- LiGdOSe (space group P4/nmm): r2SCAN total magnetic moment per formula unit 0.00 μB
- WGa3 (space group Immm): r2SCAN magnetic moment 0.00 μB per formula unit
- Li2NiSi (space group P42/mmc): r2SCAN total spin moment 0.00 μB per formula unit
- La2Co2Ge2N (space group C2/m): r2SCAN total spin moment 2.38 μB per formula unit
- YSc5Zn4 (space group P4/mmm): r2SCAN magnetic moment 0.00 μB per formula unit
- TaCo2 (space group Fd-3m): WC total magnetic moment per formula unit 0.00 μB
- LaEu2B2N4 (space group Immm): r2SCAN total spin moment 0.00 μB per formula unit
- Fe4CoIn2 (space group R-3m): WC magnetic moment 9.98 μB/formula unit
- Zr4Ir7Ge6 (space group Im-3m): r2SCAN magnetic moment 0.00 μB/formula unit
- Sr2ScRuO6 (space group Fm-3m): PBEsol (remark: not the ground state) magnetic moment 2.40 μB/formula unit
- MnMoP2 (space group P63/mmc): PBEsol (remark: other calculations of this phase find no net moment) magnetic moment per formula unit 1.42 μB
- RbNaTiO3 (space group C2/c): r2SCAN magnetic moment per formula unit 0.00 μB
- CaTb3Mn4O12 (space group Pm): r2SCAN (remark: 4f moments left out) net moment 15.0 μB/formula unit
- Cu2Co3Ni3 (space group R-3m): PBEsol (remark: another spin order may be lower) net magnetic moment 6.63 μB/formula unit
- Li2CuGe (space group F-43m): r2SCAN net magnetic moment 0.00 μB per formula unit
- MgSe (space group P-62m): r2SCAN total magnetic moment 0.00 μB/formula unit